Simulation summary

Ba₄P₂Se in I4₁/amd | r²SCAN+rVV10 | enthalpy of formation -1.5 eV atom⁻¹
Co₂LiGe in Fm3̄m | WC | enthalpy of formation -0.2 eV atom⁻¹
Mn2Co5SnB2 in P4/mbm | r²SCAN | enthalpy of formation -0.1 eV atom⁻¹
Ca₄Cu₃Ag₃Ga₂ in R3̄m, 1 + 1 superlattice | LDA (remark: doubtful: it includes the strain energy of another functional's geometry) | enthalpy of formation -0.3 eV atom⁻¹
Pt₃GeS₄ in Pmm2 | r²SCAN+rVV10 | enthalpy of formation -0.1 eV atom⁻¹
Mg₃Y₃Zn₂Al in P6̄2m | HSE (remark: doubtful: it includes the strain energy of another functional's geometry) | enthalpy of formation -0.3 eV atom⁻¹
Bi14MoO24 in P1 | HSE | enthalpy of formation -1.2 eV atom⁻¹
Ca₂IrCu₃Ge₄ in P4̄m2 | r²SCAN | enthalpy of formation -0.4 eV atom⁻¹